formula  symmetry  theory  result
Al₂AgLiTe₄  I4̄2m  r2SCAN+rVV10  unit cell volume (16 atoms) 475.3 Å³; volume per atom 29.70 Å³
GaIn₂BAs₄  Pmm2  PET-OMAD-S (machine-learned potential)  unit cell volume (8 atoms) 181.4 Å³